First-principles data

Ge2SbInS5 (space group P3m1) was studied in r2SCAN+rVV10, where its conventional cell volume (Z = 2) equals 398.4 Å³.
Ga2AlAs3 (space group P3m1) was studied in r2SCAN+D3(BJ), where its volume of the unit cell equals 269.6 Å³, its number of formula units Z equals 2 and its volume per atom equals 22.47 Å³.
Within DFT-PBEsol, CoNbP (space group Pnma) is found to have a cell volume (Z = 4) of 148.9 Å³.
Within DFT-PBEsol, V4Mo2MnFe (space group Pmm2) is found to have a unit-cell volume of 101.9 Å³, a number of atoms in the cell of 8 and a volume per atom of 12.73 Å³.
GaPd5Se (space group P4/mmm) was studied in DFT-PBEsol, where its cell volume (7 atoms) equals 107.9 Å³.
B4Mo3 (space group Immm) was studied in HISS+SOC, where its unit cell volume (Z = 2) equals 131.0 Å³.
AcLuNa2Te4 (space group P2/m) was studied in r2SCAN+SOC, where its unit cell volume equals 271.8 Å³ and its number of atoms in the cell equals 8.
AuPd4Zn5 (space group P4/mmm) was studied in PET-OMat-S (machine-learned potential), where its cell volume V equals 148.3 Å³, its number of formula units Z equals 1 and its volume per atom equals 14.83 Å³.
Within EAM (force field), TaMo3 (space group P4/mmm) is found to have a unit cell volume (4 atoms) of 64.43 Å³.
Within DFT-r2SCAN, Hf2Ni3Si4 (space group P-3m1) is found to have a unit cell volume of 135.8 Å³ and a number of formula units Z of 1.
Within TPSS, HfMoRhZr (space group P4mm) is found to have a unit cell volume of 70.90 Å³ and a number of atoms in the cell of 4.
Within DFT-PBE, tetragonal BaO2 (space group I4/mmm) is found to have a unit cell volume of 101.7 Å³, a number of atoms in the cell of 6 and a volume per atom of 16.95 Å³.